formula, space group, theory, superconducting temperature at other mu star (0.10) [K], superconducting temperature at other mu star (0.16) [K]
IrGe, Pnma, r2SCAN, 5.2, 3.1
NiAs-type PtSb, "P63/mmc, no. 194", PBEsol with spin–orbit coupling, 2.2, 1.0
BaPtIn2, Cmcm, r2SCAN, 0.19, 0.00
MoW6Nb, "P4/mmm, no. 123", PBEsol with spin–orbit coupling, 0.00, 0.00